Computed values

r²SCAN predicts that Al$_9$Pt$_2$Ba (space group I4$_1$/amd) has a mean Bader charge (Ba) of 1.07 e, a mean Bader charge (Pt) of -4.10 e and a mean Bader charge (Al) of 0.79 e.